r2SCAN+SOC gives hole transport in Ba3Ta2O8 [R-3m] (remark: The holes are so heavy that they may hop rather than move in bands, which the calculation assumes) a largest ratio of power factor to scattering time at 300 K of 19 ×10¹⁰ W/(m K² s), a largest ratio of power factor to scattering time at 600 K of 19 ×10¹⁰ W/(m K² s) and a largest ratio of power factor to scattering time at 900 K of 17 ×10¹⁰ W/(m K² s).